When VMo4Ir5 (P4/mmm, tetragonal) is calculated with r²SCAN, the unscreened free-carrier plasma energy ħω_p is 7.03 eV, the smallest principal Drude plasma energy ħω_p is 5.74 eV, the energy of the lowest plasmon mode is 13.18 eV, the total solar absorptance of an opaque surface is 33 %, the visible light transmittance of a 10 nm film is 10 % and the spectral extent of optical hyperbolicity is 0.00 eV.
We ran r²SCAN with HSE06 band edges on N on Sb's site in YNiSb (F-43m) (in the growth that favours it most) and found that its formation energy with the Fermi level at midgap is 4.67 eV.